- Ir₄P₅N₃ in P1, triclinic: LDA volume of the unit cell (12 atoms) 150.5 Å³
- LaPdGe₂Sn in I4mm, tetragonal: r²SCAN volume of the conventional unit cell (Z = 2) 221.5 Å³
- BaGeP₂ in I4̄2d, tetragonal: r2SCAN+rVV10 unit cell volume 408.8 Å³, number of atoms in the cell 16
- Ca₃Fe(SO₄)₄ in Pmm2, orthorhombic: r²SCAN conventional cell volume (Z = 1) 293.8 Å³
- CoSnSi in F-43m: LDA volume of the conventional unit cell (Z = 4) 185.0 Å³, volume per atom 15.42 Å³
- ordered CdSe₀.₅Te₀.₅ in R3̄m, rhombohedral: r²SCAN cell volume (hexagonal axes) 611.9 Å³, number of atoms in the cell 24
- Ni3Sn2Bi2 in Cm: GGA-PBEsol unit-cell volume 265.1 Å³, number of formula units Z 2
- ZrCuAl2 in P4/mmm: HSE06 cell volume V (Z = 1) 65.50 Å³, volume per atom 16.37 Å³
- RbNaZnO₂ in I4mm, tetragonal: SevenNet-l3i5 (machine-learned potential) unit cell volume (10 atoms) 207.3 Å³
- Au₃PdCu₄Sn₄ in Amm2, orthorhombic: PET-OMat-S (machine-learned potential) unit cell volume (Z = 2) 439.5 Å³, volume per atom 18.31 Å³
- LuB6 in Pm-3m: r²SCAN unit cell volume 67.34 Å³, number of formula units Z 1
- CuAl3P2Se2 in Pmc21: HSE06 conventional cell volume (16 atoms) 339.4 Å³
- TiTe₂ in P3̄c1, trigonal: r2SCAN+rVV10 volume of the conventional unit cell 1216 Å³, number of atoms in the cell 42
- TiW2Al2 in P4/mbm: r2SCAN+SOC volume of the conventional unit cell (Z = 2) 153.9 Å³, volume per atom 15.39 Å³
- Cs₂SrMnBr₆ in Fm3̄m, cubic: GGA-PBEsol cell volume V (Z = 4) 1392 Å³
- Sr₂PdAl₂Ga in P6̄m2, hexagonal: GGA-PBEsol unit cell volume 151.0 Å³, number of formula units Z 1
- In3GaAl2P3Sb2As in R3: r²SCAN volume of the conventional unit cell (hexagonal axes, Z = 3) 943.1 Å³
- IrVO₅ in C2/c, monoclinic: r2SCAN+U volume of the conventional unit cell 366.5 Å³, number of atoms in the cell 28
- RbBiS₂ in R3̄m, rhombohedral: GGA-PBEsol conventional cell volume (hexagonal axes) 336.4 Å³, number of formula units Z 3
- Rb₂CuAl₄Si₂ in I4/mmm, tetragonal: r2SCAN+rVV10 unit-cell volume 403.0 Å³, number of atoms in the cell 18
- orthorhombic ZnSnN₂ in Pna2₁, orthorhombic: r²SCAN volume of the unit cell (16 atoms) 215.8 Å³, volume per atom 13.49 Å³
- TaNb₅Te₈ in Pm, monoclinic: PET-OMat-S (machine-learned potential) volume of the conventional unit cell 372.3 Å³, number of formula units Z 1
- KNaCdS₂ in P2/c, monoclinic: LDA volume of the conventional unit cell 297.7 Å³, number of formula units Z 2
- Li₂MgS₂ in P3̄m1, trigonal: r2SCANh unit-cell volume (Z = 2) 160.0 Å³
- CuPbSiP3 in Cm: PET-OMat-S (machine-learned potential) volume of the unit cell 510.2 Å³, number of atoms in the cell 24
- ThOsBr in P6₃/mmc, hexagonal: r2SCAN+rVV10 unit-cell volume (Z = 4) 340.8 Å³, volume per atom 28.40 Å³
- ZrRhAs in F-43m: r²SCAN volume of the conventional unit cell 223.9 Å³, number of atoms in the cell 12, volume per atom 18.66 Å³
- NbCuZn in P6̄m2, hexagonal: PET-MAD-S 1.6 (machine-learned potential) volume of the conventional unit cell 43.25 Å³, number of formula units Z 1, volume per atom 14.42 Å³
- Mn₂ScNbO₆ in R3, rhombohedral: r2SCAN+U unit cell volume (hexagonal axes) 348.3 Å³, number of atoms in the cell 30
- GaCr₄N₃ in Cmcm, orthorhombic: r²SCAN volume of the unit cell (Z = 4) 329.9 Å³
- Mn₂Fe₃Sn₃ in Pmmm, orthorhombic: MACE-MPA-0 (machine-learned potential) unit cell volume 125.6 Å³, number of formula units Z 1, volume per atom 15.70 Å³
- Sr3Hg2Mg2P4 in P-3m1: HSE06 unit-cell volume 271.5 Å³, number of formula units Z 1